With r2SCAN, we obtain for LaVN3 [P1] an occupation n_2p per N atom of 3.8 and a nitrogen 2p band centre (filled states only, valence band top at zero) of -3.24 eV.

With r2SCAN, we obtain for ordered Zn₀.₂₅Cd₀.₇₅Te [No. 160] a computed lowest direct band-gap energy E_dir of 1.149 eV.

With r2SCAN, we obtain for LaAu2(SO4)4 [C2/m] a saturation magnetisation μ_0M_s of 0.034 T.

Calculations on Zn2Ge2AsP3 [C2] with r2SCAN yield an average Bader volume per Zn atom of 14.8 Å^3, an average Bader volume per Ge atom of 17.2 Å^3, an average Bader volume per As atom of 26.4 Å^3 and an average Bader volume per P atom of 24.6 Å^3.